First-principles data

formula; symmetry; functional; result
Fr2NaSbBr6; Fm-3m; r2SCAN+rVV10; "average net Bader charge per Fr atom 0.87 e; average net Bader charge per Na atom 0.87 e; average net Bader charge per Sb atom 1.47 e; average net Bader charge per Br atom -0.68 e"
Ni10HfCa; Pmmm; r2SCAN; calculated energy gap including spin-orbit interaction 0.00 eV